First-principles data

Compound  Space group  Method  Result
orthorhombic Mg3PAs  Cmme  PET-OMAD-S (machine-learned potential)  unit-cell volume (20 atoms) 446.2 Å³
NaCl-type cerium mononitride  -  r²SCAN  unit cell volume 131.1 Å³; number of atoms in the cell 8; volume per atom 16.39 Å³
hexagonal Cu10AlIn  P-62m  revTPSS  cell volume V 147.9 Å³; number of formula units Z 1; volume per atom 12.32 Å³
TaRhGe  F-43m  PET-OMat-S (machine-learned potential)  volume of the conventional unit cell (12 atoms) 213.6 Å³; volume per atom 17.80 Å³
La4Ni3PdZn2  Cm  PBEsol  conventional cell volume 404.1 Å³; number of formula units Z 2
orthorhombic tantalum(V) oxide  Pmmn  r²SCAN  volume of the conventional unit cell 193.3 Å³; number of formula units Z 2
hexagonal PaNiP  P63/mmc  PBEsol  cell volume V (6 atoms) 97.92 Å³; volume per atom 16.32 Å³
orthorhombic Al2GaPAs2  Imm2  MS2  unit-cell volume 265.7 Å³; number of formula units Z 2
tetragonal zinc(II) selenide  I4/m  HSE12  volume of the unit cell 438.7 Å³; number of atoms in the cell 16; volume per atom 27.42 Å³
orthorhombic La4SiO2  Cmcm  r²SCAN  unit cell volume 635.9 Å³; number of formula units Z 4
SrMo2Si2C  P4/mmm  HSE06  cell volume (Z = 1) 97.86 Å³
rhombohedral Li4SrP2  R-3m  LDA  cell volume (hexagonal axes) 353.0 Å³; number of formula units Z 3; volume per atom 16.81 Å³
FrPbSb  C2/m  r2SCAN+rVV10  unit-cell volume (12 atoms) 514.8 Å³
hexagonal Pd6GeSi2  P-62m  PBE  cell volume V (9 atoms) 133.3 Å³; volume per atom 14.81 Å³
tetragonal ZnZr2  I4/mmm  PBEsol  conventional cell volume 118.3 Å³; number of formula units Z 2; volume per atom 19.72 Å³
cubic Sb2Hf2O7  Fd-3m  r²SCAN  volume of the conventional unit cell (88 atoms) 1170 Å³
cubic elemental sodium  Im-3m  BLYP  unit cell volume 73.36 Å³; number of atoms in the cell 2
cubic TaAuZn2  Fm-3m  MACE-MPA-0 (machine-learned potential)  cell volume V (16 atoms) 253.2 Å³
MgCdS2  P-4m2  LAK  conventional cell volume 98.22 Å³; number of atoms in the cell 4; volume per atom 24.55 Å³
hexagonal SrAgAuAl3  P63/mmc  PET-OMAD-S (machine-learned potential)  unit-cell volume (Z = 2) 234.6 Å³; volume per atom 19.55 Å³
Ga7NP3As3  R3m  r²SCAN  volume of the conventional unit cell (hexagonal axes) 839.9 Å³; number of formula units Z 3; volume per atom 20.00 Å³
monoclinic AgClBr2  C2/m  GFN1-xTB (tight binding)  volume of the conventional unit cell 233.8 Å³; number of formula units Z 2; volume per atom 29.22 Å³
monoclinic SnGeSi10  Cm  PET-OMAD-S (machine-learned potential)  cell volume V (Z = 2) 509.0 Å³; volume per atom 21.21 Å³
monoclinic GaInSb2  C2/m  LDA  unit cell volume 195.9 Å³; number of formula units Z 2
tetragonal Cu6TaVS8  P-4m2  PET-OMat-S (machine-learned potential)  cell volume (16 atoms) 327.8 Å³
tetragonal HfNbRu2Mo4  P4/mmm  r²SCAN  unit cell volume (Z = 1) 126.9 Å³
tetragonal Cs2I3BrF2  I4mm  LDA  volume of the unit cell (16 atoms) 547.3 Å³; volume per atom 34.21 Å³
ScNb2AsS4  P-3m1  PBE  conventional cell volume (Z = 1) 158.1 Å³; volume per atom 19.77 Å³
monoclinic Cu2SnSiP4  C2  PBEsol  unit cell volume 304.9 Å³; number of atoms in the cell 16; volume per atom 19.06 Å³
trigonal Sc3O  P-3m1  r²SCAN  volume of the unit cell (Z = 2) 162.5 Å³
orthorhombic CaMgTi2O6  Pmn21  MACE-MPA-0 (machine-learned potential)  unit cell volume (20 atoms) 217.0 Å³
hexagonal Fe3Sn2Ge  P6/mmm  r²SCAN  cell volume (6 atoms) 103.9 Å³